Simulation summary

Compound	Symmetry	Theory	Conventional cell volume [Å³]	Number of formula units Z
Ga2PSb	C2	GGA-PBE	201.5	2